Simulation summary

cubic Sr2GaVO6 in Fm-3m, No. 225 / DFT-r2SCAN / unit cell volume 455.2 Å³ / number of atoms in the cell 40 / volume per atom 11.38 Å³
Ga2ZrO3 in P21/c / DFT-r2SCAN / unit cell volume (24 atoms) 353.0 Å³